Simulation summary

According to r²SCAN, YScAl2 (P4/mmm) has a distance to the convex hull of 69 meV/atom, a cohesive energy (E_coh) of 4.25 eV per atom, a density of states at the Fermi level of 0.36 per eV per atom, an unrenormalized Sommerfeld coefficient γ_0 of 3.44 mJ/(mol K²) and a density of 3.65 g cm⁻³.

At the r2SCAN+rVV10 level, AuTaTe5 (Cmcm) shows a distance to the convex hull of 0.0 meV/atom, a cohesive energy (E_coh) of 3.76 eV per atom, a density of states at the Fermi level of 0.29 per eV per atom, an unrenormalized Sommerfeld coefficient γ_0 of 4.83 mJ/(mol K²), a density of 8.16 g cm⁻³ and a SOC-corrected formation energy of -0.237 eV per atom.

According to r²SCAN, Ba2MgF6 (P-3m1) has a constant-volume heat capacity at 50 K of 46.8 J/(mol K), a constant-volume heat capacity at 100 K of 109.8 J/(mol K), a constant-volume heat capacity at 200 K of 174.6 J/(mol K), a constant-volume heat capacity at 298 K of 198.0 J/(mol K), a constant-volume heat capacity at 600 K of 216.9 J/(mol K) and a constant-volume heat capacity at 1000 K of 221.4 J/(mol K).

At the r2SCAN+rVV10, harmonic, at constant volume level, B37N35 (Pm) shows a harmonic phonon specific heat C_ph at 298 K using the r2SCAN functional of 706 J/(mol K).